Task: estimate the r2SCAN result for Fe-57 Mossbauer data on α-FeP4 [P21/c].
Answer: mean isomer shift against α-iron 0.09 mm/s